Simulation summary

Y4AsSe3 (space group I4/mmm) / r²SCAN / energy above hull: 2 meV/atom / cohesive energy: 5.37 eV/atom / states at Fermi level: 0.40 per eV per atom / unenhanced Sommerfeld coefficient: 7.60 mJ/(mol K²) / density: 5.75 g/cm³
La5CO4 (space group Immm, No. 71) / r²SCAN / energy above hull: 25 meV/atom / cohesive energy: 6.38 eV/atom / states at Fermi level: 0.34 per eV per atom / unenhanced Sommerfeld coefficient: 8.1 mJ/(mol K²) / density: 7.16 g/cm³
FeNiIr4Ga2 (space group P4/mmm, No. 123) / r²SCAN / energy above hull: 8 meV/atom / cohesive energy: 5.73 eV/atom / states at Fermi level: 0.63 per eV per atom / unenhanced Sommerfeld coefficient: 11.84 mJ/(mol K²) / density: 15.8 g/cm³ / formation energy with spin-orbit coupling: -0.271 eV/atom
Y2Rh6SiB (space group Fm-3m, No. 225) / r²SCAN / energy above hull: 98 meV/atom / cohesive energy: 5.96 eV/atom / states at Fermi level: 0.72 per eV per atom / unenhanced Sommerfeld coefficient: 16.9 mJ/(mol K²) / density: 8.71 g/cm³
FeRuIr4 (space group Pmmm) / r²SCAN / energy above hull: 58 meV/atom / cohesive energy: 6.61 eV/atom / states at Fermi level: 0.89 per eV per atom / unenhanced Sommerfeld coefficient: 12.54 mJ/(mol K²) / density: 18.59 g/cm³ / formation energy with spin-orbit coupling: -0.046 eV/atom
Y3PtZn3Si2 (space group P-62m) / r²SCAN / energy above hull: 3 meV/atom / cohesive energy: 4.36 eV/atom / states at Fermi level: 0.42 per eV per atom / unenhanced Sommerfeld coefficient: 8.91 mJ/(mol K²) / density: 6.85 g/cm³ / formation energy with spin-orbit coupling: -0.825 eV/atom
Pd3TiSe4 (space group P-43m, No. 215) / r2SCAN+rVV10 / energy above hull: 161 meV/atom / cohesive energy: 4.17 eV/atom / states at Fermi level: 0.61 per eV per atom / unenhanced Sommerfeld coefficient: 11.52 mJ/(mol K²) / density: 5.97 g/cm³
LaMgPd4 (space group F-43m, No. 216) / r²SCAN / energy above hull: 86 meV/atom / cohesive energy: 4.37 eV/atom / states at Fermi level: 0.45 per eV per atom / unenhanced Sommerfeld coefficient: 6.30 mJ/(mol K²) / density: 8.75 g/cm³
Mg11In9Ga4 (space group Cmmm, No. 65) / r²SCAN / energy above hull: 38 meV/atom / cohesive energy: 2.26 eV/atom / states at Fermi level: 0.34 per eV per atom / unenhanced Sommerfeld coefficient: 19.0 mJ/(mol K²) / density: 5.04 g/cm³
MgAuZn2 (space group Pmmn, No. 59) / r²SCAN / energy above hull: 25 meV/atom / cohesive energy: 2.31 eV/atom / states at Fermi level: 0.20 per eV per atom / unenhanced Sommerfeld coefficient: 1.88 mJ/(mol K²) / density: 9.27 g/cm³ / formation energy with spin-orbit coupling: -0.305 eV/atom
Pd4AgAl (space group P4/mmm, No. 123) / r²SCAN / energy above hull: 34 meV/atom / cohesive energy: 4.24 eV/atom / states at Fermi level: 0.41 per eV per atom / unenhanced Sommerfeld coefficient: 5.76 mJ/(mol K²) / density: 10.36 g/cm³
RhPt3Sn2 (space group Pmc21) / r²SCAN / energy above hull: 77 meV/atom / cohesive energy: 5.22 eV/atom / states at Fermi level: 0.32 per eV per atom / unenhanced Sommerfeld coefficient: 4.56 mJ/(mol K²) / density: 15.17 g/cm³ / formation energy with spin-orbit coupling: -0.343 eV/atom